Calculated properties

- BaAu2InSn (I-4m2): DFT-r2SCAN shortest Au–Au bond length 2.82 angstrom, shortest Au–In bond length 2.83 angstrom, shortest Au–Sn bond length 2.83 angstrom, shortest Ba–Au bond length 3.60 angstrom
- Ti4RuBi2 (I4/mcm): DFT-r2SCAN shortest Ru–Ru bond length 2.59 angstrom, shortest Ti–Ru bond length 2.61 angstrom, shortest Ti–Bi bond length 2.90 angstrom
- Sr2BiAlTe5 (Cmc21, No. 36): r²SCAN+rVV10 shortest Al–Te bond length 2.57 angstrom, shortest Bi–Te bond length 2.98 angstrom, shortest Sr–Te bond length 3.34 angstrom
- Fe2PtO (C2, No. 5): DFT-r2SCAN shortest Fe–O bond length 1.93 angstrom, shortest Fe–Pt bond length 2.50 angstrom
- PbFe(TeO3)2 (C2/c, No. 15): r²SCAN+U+rVV10 shortest Te–O bond length 1.87 angstrom, shortest Fe–O bond length 1.95 angstrom, shortest Pb–O bond length 2.55 angstrom
- C2H10Cr2N2O7 (C2/c, No. 15): r²SCAN+U+rVV10 shortest N–H bond length 1.03 angstrom, shortest H–C bond length 1.09 angstrom, shortest Cr–O bond length 1.61 angstrom
- CaMn6GaGe5 (P-6m2, No. 187): DFT-r2SCAN shortest Ge–Ge bond length 2.50 angstrom, shortest Mn–Ge bond length 2.56 angstrom, shortest Mn–Ga bond length 2.58 angstrom, shortest Ca–Ge bond length 2.85 angstrom
- CsCuFeF6 (P1, No. 1): r²SCAN+U shortest Cu–F bond length 1.89 angstrom, shortest Fe–F bond length 1.89 angstrom, shortest Cs–F bond length 2.99 angstrom
- HfIr (Cmcm): DFT-r2SCAN shortest Hf–Ir bond length 2.69 angstrom
- AgF (silver monofluoride) (P63/mcm, No. 193): DFT-r2SCAN shortest Ag–F bond length 2.27 angstrom
- Sc4Ni2PtZn (R-3m, No. 166): DFT-r2SCAN shortest Sc–Ni bond length 2.77 angstrom, shortest Sc–Pt bond length 2.78 angstrom, shortest Sc–Zn bond length 2.80 angstrom
- Sr3CaHf4O12 (Pm, No. 6): DFT-r2SCAN shortest Hf–O bond length 2.07 angstrom, shortest Ca–O bond length 2.39 angstrom, shortest Sr–O bond length 2.50 angstrom
- In2Ga5Sn2 (C2/m, No. 12): DFT-r2SCAN shortest Ga–Ga bond length 2.63 angstrom, shortest Ga–Sn bond length 2.90 angstrom, shortest In–Ga bond length 2.98 angstrom
- CdCr2Se3S (Imm2, No. 44): DFT-r2SCAN shortest Cr–S bond length 2.45 angstrom, shortest Cd–S bond length 2.54 angstrom, shortest Cr–Se bond length 2.54 angstrom, shortest Cd–Se bond length 2.58 angstrom
- HgPuH2Cl8 (P-1, No. 2): r²SCAN+rVV10 shortest H–Cl bond length 1.32 angstrom, shortest Pu–Cl bond length 2.56 angstrom, shortest Hg–Cl bond length 2.61 angstrom
- Ba2Rh2Ga3 (C2/m): DFT-r2SCAN shortest Rh–Ga bond length 2.53 angstrom, shortest Ba–Rh bond length 3.09 angstrom